Calculations on MgTi2O4 [P1] with r²SCAN+U yield a 300 K effective density of valence-band states N_V of 3.4e+20 cm⁻³ and an E(VB) − E(VB−1) in the spin channel of the valence-band maximum of 0.02 eV. Calculations on Li2CdGeSe2Te2 [#42] ((010) biaxial strain, ε_∥ = +2%, ε_⊥ = 0) with r2SCAN yield an E_strained − E_unstrained of 4.830 meV/atom and an average in-plane normal stress (+ tensile, − compressive) of 1.337 GPa. Calculations on TlHg3As2Cl3 [Pbcm] with r²SCAN+rVV10 yield an energy above the hull (EAH) of 0.0 meV/atom, an energy of cohesion of 2.27 eV/atom, a calculated density of 7.48 g/cc and a ΔH_f (incl. SOC) of -0.632 eV/atom. Calculations on Y2Pt2In3 [#12] with r2SCAN yield a Pt–In nearest-neighbor distance of 2.74 Å and an Y–Pt nearest-neighbor distance of 3.00 Å. Calculations on Cs2WBr6 [Fm-3m] with r²SCAN+U+rVV10 and HSE06 yield a frequency ω of the strongest infrared-active mode of 209 cm⁻¹, an IR intensity of the most intense mode of 438 km/mol, a total IR intensity of 578 km/mol and an ω_LO,max of 225 cm⁻¹. Calculations on ScTiFeCo [#216] with r2SCAN yield a Curie–Weiss temperature of 415 K. With r2SCAN, we obtain for Heusler TmAg2In an average atomic basin volume of thulium from Bader analysis of 15.6 Å^3, an average atomic basin volume of silver from Bader analysis of 22.0 Å^3 and an average atomic basin volume of indium from Bader analysis of 21.8 Å^3. With r²SCAN+rVV10 with HSE06 band edges, we obtain for Fe on Ga's site in GaAl2Sb3 [Cc] (in the growth that favours it most) a formation energy for E_F in the middle of the band gap of 1.22 eV.